Q: What does r2SCAN+rVV10 give for Co2Pt3Ni in P-3m1?
A: The volume of the unit cell (12 atoms) is 158.3 Å³.